DFT results

MgV(CO3)2 in R-3, rhombohedral by r²SCAN+U shifted to the HSE06 gap → refractive index at long wavelengths 1.73, electronic permittivity 3.00, refractive index at 589 nm 1.76, birefringence at long wavelengths 0.205, birefringence at 589 nm 0.219, Abbe number 44
Cs2TlYbF6 in Fm-3m by r²SCAN shifted to the HSE06 gap → refractive index at long wavelengths 1.51, electronic permittivity 2.28, refractive index at 589 nm 1.52, Abbe number 71, onset of direct absorption at 1 per μm 4.66 eV, computed onset above band gap 0.05 eV
NaTl(SO4)2 in C2/m, monoclinic by r²SCAN shifted to the HSE06 gap → refractive index at long wavelengths 1.70, electronic permittivity 2.90, refractive index at 589 nm 1.74, birefringence at long wavelengths 0.042, birefringence at 589 nm 0.052, Abbe number 28
Pb3Se2At2 in C2/m, monoclinic by r²SCAN shifted to the HSE06 gap + spin-orbit coupling → refractive index at long wavelengths 3.68, electronic permittivity 13.5, refractive index at 589 nm 4.40, birefringence at long wavelengths 0.231, birefringence at 589 nm 0.548, onset of direct absorption at 1 per μm 0.89 eV
K6SI2Cl2 in C2/m by r²SCAN+rVV10 shifted to the HSE06 gap → refractive index at long wavelengths 1.62, electronic permittivity 2.63, refractive index at 589 nm 1.66, birefringence at long wavelengths 0.013, birefringence at 589 nm 0.022, Abbe number 19
GaAl3O6 in P-1, triclinic by r²SCAN shifted to the HSE06 gap → refractive index at long wavelengths 1.73, electronic permittivity 2.98, refractive index at 589 nm 1.74, birefringence at long wavelengths 0.011, birefringence at 589 nm 0.011, Abbe number 68
C6H8Cl8N4Pt in Pnnm, orthorhombic by r²SCAN+rVV10 shifted to the HSE06 gap → refractive index at long wavelengths 1.85, electronic permittivity 3.43, refractive index at 589 nm 1.91, birefringence at long wavelengths 0.169, birefringence at 589 nm 0.176, Abbe number 19
tetragonal AgI in P4/nmm by r²SCAN shifted to the HSE06 gap + spin-orbit coupling → refractive index at long wavelengths 2.29, electronic permittivity 5.22, refractive index at 589 nm 2.46, birefringence at long wavelengths 0.084, birefringence at 589 nm 0.053, onset of direct absorption at 1 per μm 2.25 eV [measured: AgI (iodyrite, P63mc): size of the birefringence 0.01 (single crystal, at 589 nm); AgI (phase not stated): refractive index 2.1 (infrared); AgI (zincblende, F-43m): electronic permittivity 4.9]
C2H6S2 in P2_1/c, monoclinic by r²SCAN+rVV10 shifted to the HSE06 gap → refractive index at long wavelengths 1.76, electronic permittivity 3.11, refractive index at 589 nm 1.79, birefringence at long wavelengths 0.142, birefringence at 589 nm 0.157, Abbe number 36
PbZrO4 in I4_1/a, tetragonal by r²SCAN shifted to the HSE06 gap → refractive index at long wavelengths 2.33, electronic permittivity 5.43, refractive index at 589 nm 2.45, birefringence at long wavelengths 0.173, birefringence at 589 nm 0.195, Abbe number 14
K2BaPu3O12 in P-1, triclinic by r²SCAN shifted to the HSE06 gap → refractive index at long wavelengths 2.06, electronic permittivity 4.23, refractive index at 589 nm 2.17, birefringence at long wavelengths 0.087, birefringence at 589 nm 0.185, Abbe number 8.9
Cs2KGdBr6 in Fm-3m, cubic by r²SCAN+rVV10 shifted to the HSE06 gap → refractive index at long wavelengths 1.66, electronic permittivity 2.75, refractive index at 589 nm 1.68, Abbe number 41, onset of direct absorption at 1 per μm 5.49 eV, computed onset above band gap 0.07 eV
Rb2AgBaCl5 in Cmc2_1, orthorhombic by r²SCAN+rVV10 shifted to the HSE06 gap → refractive index at long wavelengths 1.68, electronic permittivity 2.84, refractive index at 589 nm 1.71, birefringence at long wavelengths 0.020, birefringence at 589 nm 0.023, Abbe number 41
MnAs2O4 in P42/mbc by r²SCAN+U shifted to the HSE06 gap → refractive index at long wavelengths 1.93, electronic permittivity 3.71, refractive index at 589 nm 1.98, birefringence at long wavelengths 0.091, birefringence at 589 nm 0.098, Abbe number 26
Fr3NbF8 in I-42m, tetragonal by r²SCAN shifted to the HSE06 gap → refractive index at long wavelengths 1.60, electronic permittivity 2.55, refractive index at 589 nm 1.61, birefringence at long wavelengths 0.013, birefringence at 589 nm 0.013, Abbe number 68
KLi2NpBr6 in R3, rhombohedral by r²SCAN+rVV10 shifted to the HSE06 gap → refractive index at long wavelengths 1.76, electronic permittivity 3.10, refractive index at 589 nm 1.79, birefringence at long wavelengths 0.003, birefringence at 589 nm 0.006, Abbe number 38
Ga5P3Se2S in Pmm2, orthorhombic by r²SCAN shifted to the HSE06 gap → refractive index at long wavelengths 2.74, electronic permittivity 7.51, refractive index at 589 nm 2.96, birefringence at long wavelengths 0.014, birefringence at 589 nm 0.008, onset of direct absorption at 1 per μm 2.79 eV
Fr6NiSi2O8 in P-1, triclinic by r²SCAN+U shifted to the HSE06 gap → refractive index at long wavelengths 1.78, electronic permittivity 3.16, refractive index at 589 nm 1.81, birefringence at long wavelengths 0.036, birefringence at 589 nm 0.044, Abbe number 36
Ag2Zn(SCN)4 in C2/c, monoclinic by r²SCAN shifted to the HSE06 gap → refractive index at long wavelengths 1.93, electronic permittivity 3.71, refractive index at 589 nm 1.99, birefringence at long wavelengths 0.345, birefringence at 589 nm 0.390, Abbe number 21
57R-SiC in R3m by r²SCAN shifted to the HSE06 gap → refractive index at long wavelengths 2.50, electronic permittivity 6.24, refractive index at 589 nm 2.57, birefringence at long wavelengths 0.032, birefringence at 589 nm 0.040, Abbe number 31 [measured: SiC (2H, P63mc): refractive index 2.6686 (at 500 nm); SiC (phase not stated): size of the birefringence 0.043 (single crystal, at 589 nm); SiC (α): electronic permittivity 6.7 (from n squared)]
Ba2(CN2)Cl2 in C2/m, monoclinic by r²SCAN+rVV10 shifted to the HSE06 gap → refractive index at long wavelengths 1.77, electronic permittivity 3.12, refractive index at 589 nm 1.80, birefringence at long wavelengths 0.222, birefringence at 589 nm 0.244, Abbe number 37
TlSrCl3 in Cmcm, orthorhombic by r²SCAN+rVV10 shifted to the HSE06 gap → refractive index at long wavelengths 1.83, electronic permittivity 3.36, refractive index at 589 nm 1.87, birefringence at long wavelengths 0.022, birefringence at 589 nm 0.024, Abbe number 30
ZrSeS in Pmn2_1, orthorhombic by r²SCAN+rVV10 shifted to the HSE06 gap → refractive index at long wavelengths 3.02, electronic permittivity 9.13, refractive index at 589 nm 4.09, birefringence at long wavelengths 0.540, birefringence at 589 nm 1.435, onset of direct absorption at 1 per μm 1.98 eV
titanium iodate in P-1, triclinic by r²SCAN shifted to the HSE06 gap → refractive index at long wavelengths 2.10, electronic permittivity 4.43, refractive index at 589 nm 2.18, birefringence at long wavelengths 0.211, birefringence at 589 nm 0.246, Abbe number 19